Computed values

compound; symmetry; method; remark; result
Nb3Ni2Si3Ge; No. 8; r²SCAN+rVV10; -; volume of the conventional unit cell (18 atoms) 253.6 Å³
inverse Heusler Mn2NiGa; No. 216; PBEsol; doubtful; unit cell volume (16 atoms) 187.0 Å³
NaTiVF6; C2/c; r²SCAN+U; -; volume of the unit cell (Z = 4) 475.6 Å³
NaAlH4; No. 88; r²SCAN; -; "cell volume V 271.3 Å³; number of atoms in the cell 24; volume per atom 11.30 Å³"
InAsO4; No. 63; r²SCAN+rVV10; -; unit cell volume (Z = 4) 308.6 Å³
ordered Hg0.5Mg0.5Te; No. 160; LAK; -; "volume of the unit cell (hexagonal axes) 434.8 Å³; number of atoms in the cell 12"
Mo4AlPt3; Amm2; PET-OMat-S (machine-learned potential); -; unit cell volume (16 atoms) 245.6 Å³
InS; I4/mcm; r²SCAN; -; "cell volume V (Z = 8) 410.1 Å³; volume per atom 25.63 Å³"
Cu16GeSi7Se16S8; No. 6; r²SCANh; -; "unit cell volume 941.8 Å³; number of atoms in the cell 48"
SrCo2In2; No. 139; HSE06; -; "unit cell volume (10 atoms) 213.1 Å³; volume per atom 21.31 Å³"
LiScPdGe; No. 215; PBEsol; -; unit-cell volume (Z = 4) 255.9 Å³
LiTi4CrBi2; No. 140; r²SCAN; -; "conventional cell volume (Z = 4) 604.8 Å³; volume per atom 18.90 Å³"
Ti2GeN; No. 166; PET-MAD-S 1.6 (machine-learned potential); -; "unit cell volume (hexagonal axes, 12 atoms) 154.3 Å³; volume per atom 12.85 Å³"
Sm4Be2Al2O11; No. 5; r²SCAN; -; "unit-cell volume 405.5 Å³; number of formula units Z 2; volume per atom 10.67 Å³"
Pt2OsS6; No. 12; r²SCAN; -; "cell volume (18 atoms) 316.4 Å³; volume per atom 17.58 Å³"
MnFePt2Ni7; No. 8; PBEsol; -; "volume of the conventional unit cell 255.2 Å³; number of atoms in the cell 22"